Calculated properties

trigonal HfCe2O6 (P-3m1)
functional: GGA-PBEsol
volume of the unit cell (Z = 1): 110.1 Å³